According to DFT (PBEsol), VMoO5 (vanadyl molybdate) (P4/n) has a formation energy of -2.16 eV per atom.

At the r2SCAN with hybrid band edges level, the interface between Si0.5Zr0.5O1.45N0.36 and 4H-SiC (remark: a learned potential made the glass; this method failed a lab check: barrier for electrons) shows an electron barrier of 1.23 eV.

According to DFT (PBEsol), CuCdF5 (C2/m) has a formation energy of -1.63 eV per atom.

According to r2SCAN meta-GGA, IrMnS3 (R-3) has a bulk modulus of 104 GPa.

According to PET-MAD-S 1.6 (machine-learned potential), Sr2Pd (I4/mcm) has a shear modulus (Hill average) of 12.26 GPa, a Young's modulus (Hill average) of 32.27 GPa, an elastic constant C11 of 61.59 GPa, an elastic constant C12 of 18.59 GPa, an elastic constant C13 of 13.51 GPa and an elastic constant C33 of 50.28 GPa.

According to r2SCAN+U shifted to the HSE06 gap, IrCoSr3O6 (C2/c) has a theoretical onset above band gap of 0.09 eV, an onset of direct absorption at 10 per μm of 1.92 eV, a direct absorption at 589 nm of 16 per μm and an efficiency of an ideal solar cell 0.5 μm thick by direct absorption of 16.5 %.

At the DFT (PBEsol) level, ilmenite-type ZnGeO3 (R-3) (-2.25% biaxial strain in the (11-20) plane) shows a theoretical smallest direct gap of 2.596 eV.

At the r2SCAN+D3(BJ)-ATM level, PdCaO3 (C2/m) shows a theoretical smallest direct gap of 1.911 eV.

At the r2SCAN meta-GGA level, PbRa2O4 (I4/mmm) (at 300 K) shows a lattice thermal conductivity (a) of 2.8 W/(m K), a lattice thermal conductivity (b) of 2.8 W/(m K) and a lattice thermal conductivity (c) of 2.5 W/(m K).

According to r2SCAN meta-GGA, Hf2MoIr (P4/mmm) has an interband ε2 (3 eV) of 17 and an interband ε2 (5 eV) of 14.

According to r2SCAN and r2SCAN+rVV10, Cd2TeS (P-4m2) has a largest Pockels coefficient of 4.04 pm/V, a largest n3r of 69.6 pm/V and a largest n3r over the permittivity along the field of 6.85 pm/V.

At the r2SCAN meta-GGA level, SnScCuSe3 (C2/m) shows a mean Bader basin volume (Cu) of 15.1 Å³, a mean Bader basin volume (Sc) of 10.9 Å³, a mean Bader basin volume (Sn) of 22.4 Å³ and a mean Bader basin volume (Se) of 28.8 Å³.

According to r2SCAN meta-GGA, MgAc2Yb (Fm-3m) has a states at Fermi level with spin-orbit coupling of 1.18 per eV per atom.

According to r2SCAN + SOC, hole transport in Ga2SrSe2S2 (Cccm) has a Seebeck coefficient at 300 K (doping 1e+18 per cm³) of 567 μV/K, a Seebeck coefficient at 300 K (doping 1e+19 per cm³) of 370 μV/K, a Seebeck coefficient at 300 K (doping 1e+20 per cm³) of 179 μV/K and a Seebeck coefficient at 300 K (doping 1e+21 per cm³) of 50 μV/K.

According to HSE06 hybrid DFT, scheelite-type barium molybdate (I41/a) has an elastic constant C33 of 82.9 GPa, an elastic constant C44 of 27.5 GPa and an elastic constant C66 of 30.8 GPa.

According to r2SCAN meta-GGA, Sn4Au3Ba (P4/mmm) has a formation energy of -0.40 eV per atom.